Simulation summary

Cs2IrOCl5 (#63) by r²SCAN+rVV10 => isochoric heat capacity (50 K) 90.9 J/(mol K), isochoric heat capacity (100 K) 147.6 J/(mol K), isochoric heat capacity (200 K) 191.7 J/(mol K), isochoric heat capacity (298 K) 206.1 J/(mol K), isochoric heat capacity (600 K) 218.7 J/(mol K), isochoric heat capacity (1000 K) 222.3 J/(mol K)
Zn3(AsO4)2·8H2O (#12) by r²SCAN+rVV10 => isochoric heat capacity (50 K) 67 J/(mol K), isochoric heat capacity (100 K) 200 J/(mol K), isochoric heat capacity (200 K) 377 J/(mol K), isochoric heat capacity (298 K) 488 J/(mol K), isochoric heat capacity (600 K) 662 J/(mol K), isochoric heat capacity (1000 K) 758 J/(mol K)
Y2RhSbO7 (#74) by DFT-r2SCAN => isochoric heat capacity (50 K) 24 J/(mol K), isochoric heat capacity (100 K) 78 J/(mol K), isochoric heat capacity (200 K) 162 J/(mol K), isochoric heat capacity (298 K) 208 J/(mol K), isochoric heat capacity (600 K) 254 J/(mol K), isochoric heat capacity (1000 K) 266 J/(mol K)
SrP3 (C2/m) by DFT-r2SCAN => isochoric heat capacity (50 K) 22.8 J/(mol K), isochoric heat capacity (100 K) 49.2 J/(mol K), isochoric heat capacity (200 K) 76.8 J/(mol K), isochoric heat capacity (298 K) 87.6 J/(mol K), isochoric heat capacity (600 K) 96.4 J/(mol K), isochoric heat capacity (1000 K) 98.4 J/(mol K)